Simulation summary

r2SCAN+U+rVV10 predicts that Cl8Co2SbTl [C2/m] has an energy separation to the next valence band of the same spin of 0.16 eV.
DFT-r2SCAN predicts that the francium copper cobalt sulfide FrCuCoS2 [I-4m2] has an energy separation to the next valence band of the same spin of 0.30 eV.
r2SCAN+U gives As2BaO8V [C2/m] an energy separation to the next valence band of the same spin of 0.95 eV.
r2SCAN+rVV10 gives ReTe2Cl12 [P-1] an energy separation to the next valence band of the same spin of 0.05 eV.
r2SCAN+rVV10 gives Cl8OOs2 [C2/m] an energy separation to the next valence band of the same spin of 0.07 eV.
DFT-r2SCAN gives stannite-type Cu2FeGeS4 an energy separation to the next valence band of the same spin of 0.02 eV.
r2SCAN+U predicts that CrMnO8P2 [P2_1/m] has an energy separation to the next valence band of the same spin of 0.05 eV.
DFT-r2SCAN gives the lithium calcium manganese nitride Li4Ca3Mn2N6 [C2/m] an energy separation to the next valence band of the same spin of 0.00 eV.
r2SCAN+U predicts that La2ZnMnO6 [R-3] has an energy separation to the next valence band of the same spin of 0.01 eV.
DFT-r2SCAN predicts that the calcium rhodium oxide CaRh3O6 [P2_1/m] has an energy separation to the next valence band of the same spin of 0.05 eV.
DFT-r2SCAN predicts that SnReF6 [Fm-3m] has an energy separation to the next valence band of the same spin of 0.00 eV.
DFT-r2SCAN predicts that the sodium calcium manganese hydride NaCaMnH6 [F-43m] has an energy separation to the next valence band of the same spin of 1.30 eV.
r2SCAN+rVV10 gives RbFeSeS [C2/m] an energy separation to the next valence band of the same spin of 0.13 eV.
DFT-r2SCAN gives Mn4N12P6S [I-43m] an energy separation to the next valence band of the same spin of 0.02 eV.
r2SCAN+U gives MnNiO8Se2 [P-3m1] an energy separation to the next valence band of the same spin of 0.15 eV.
DFT-r2SCAN predicts that Zn2AlCr3Se8 [R-3m] has an energy separation to the next valence band of the same spin of 0.00 eV.
DFT-r2SCAN predicts that Ba2NiN2 [I4/mmm] has an energy separation to the next valence band of the same spin of 0.01 eV.
r2SCAN+rVV10 gives Rb2NaEuBr6 [Fm-3m] an energy separation to the next valence band of the same spin of 0.00 eV.
DFT-r2SCAN predicts that Li4RuTcO6 [C2] has an energy separation to the next valence band of the same spin of 0.20 eV.
DFT-r2SCAN gives the potassium sodium ruthenium fluoride KNaRuF6 [P-31c] an energy separation to the next valence band of the same spin of 0.00 eV and a ΔE to VB top of opposite spin of 0.72 eV.
DFT-r2SCAN gives Na2AgPdCl6 [P1] an energy separation to the next valence band of the same spin of 0.72 eV.
r2SCAN+U predicts that Mg2Mn3O8 [C2/m] has an energy separation to the next valence band of the same spin of 0.08 eV.
r2SCAN+rVV10 predicts that the rubidium strontium plutonium bromide Rb2SrPuBr8 [P2/m] has an energy separation to the next valence band of the same spin of 0.00 eV.
r2SCAN+U predicts that Ni3OF5 [P21] has an energy separation to the next valence band of the same spin of 0.38 eV.
r2SCAN+U gives Sr2LaMoO6 [C2/m] an energy separation to the next valence band of the same spin of 1.61 eV.
r2SCAN+U predicts that the radium calcium iron oxide RaCaFe4O8 [P-31m] has an energy separation to the next valence band of the same spin of 0.00 eV.
r2SCAN+U gives AgMnO8S2 [C2/m] an energy separation to the next valence band of the same spin of 0.03 eV.
DFT-r2SCAN predicts that the americium zirconium oxide Am4Zr3O12 [P-1] has an energy separation to the next valence band of the same spin of 0.01 eV.
r2SCAN+U predicts that CeFe2GeO6 [C2/m] has an energy separation to the next valence band of the same spin of 0.00 eV.
r2SCAN+U gives Cl6FeGeNa2 [P1] an energy separation to the next valence band of the same spin of 0.12 eV.
r2SCAN+rVV10 gives the rubidium potassium neptunium sulfide RbK2NpS4 [P2/m] an energy separation to the next valence band of the same spin of 0.23 eV.
r2SCAN+U+rVV10 gives the potassium cadmium vanadium chloride K2CdVCl6 [Fm-3m] an energy separation to the next valence band of the same spin of 0.02 eV.